DFT results

With r2SCANh, we obtain for Sr2HfS4 in Pbam a volume of the conventional unit cell (Z = 2) of 349.3 Å³. Calculations on YO2 in I41/amd with GGA-PBEsol yield a cell volume (12 atoms) of 205.6 Å³. With r²SCAN, we obtain for Ag10Hg3In3 in No. 164 a unit cell volume of 610.6 Å³ and a number of formula units Z of 2. With SevenNet-l3i5+D3(BJ) (machine-learned potential), we obtain for Cs2PbCl3I3 in No. 160 a volume of the unit cell (hexagonal axes) of 1040 Å³, a number of atoms in the cell of 27 and a volume per atom of 38.51 Å³. With PBE+D3(BJ), we obtain for AlB2Sb3 in No. 187 a unit-cell volume of 263.0 Å³, a number of atoms in the cell of 12 and a volume per atom of 21.91 Å³. With r²SCAN, we obtain for Zr9N11 in No. 10 a conventional cell volume of 281.8 Å³, a number of formula units Z of 1 and a volume per atom of 14.09 Å³. With r²SCAN, we obtain for Ca3Ga2Si3O12 in No. 230 a cell volume of 1720 Å³, a number of atoms in the cell of 160 and a volume per atom of 10.75 Å³. With TM, we obtain for ScHf2Ir3 in No. 123 a unit-cell volume of 101.1 Å³ and a number of formula units Z of 1. Calculations on Mn2CrSbO6 in No. 146 with r2SCAN+rVV10 yield a volume of the unit cell (hexagonal axes, 30 atoms) of 334.2 Å³ and a volume per atom of 11.14 Å³. With r²SCAN, we obtain for SmFe2H6 in P6/mmm a conventional cell volume (9 atoms) of 73.17 Å³. Calculations on ordered Cd0.8Zn0.2Se in No. 119 with GGA-PBEsol yield a volume of the unit cell (20 atoms) of 537.8 Å³. With GGA-PBE, we obtain for MgPa2O6 in P42/mnm a conventional cell volume (18 atoms) of 260.1 Å³. Calculations on Y3LaO6 in R3 with MACE-MPA-0 (machine-learned potential) yield a unit cell volume (hexagonal axes) of 467.5 Å³, a number of atoms in the cell of 30 and a volume per atom of 15.58 Å³. Calculations on Ir2In2Sn in No. 54 with r²SCAN yield a conventional cell volume (Z = 4) of 391.0 Å³ and a volume per atom of 19.55 Å³. With SOGGA11-X, we obtain for CsKOsO4 in No. 82 a unit-cell volume (14 atoms) of 367.5 Å³. With r²SCAN, we obtain for ZnAuVO4 in No. 82 a volume of the unit cell (14 atoms) of 213.1 Å³.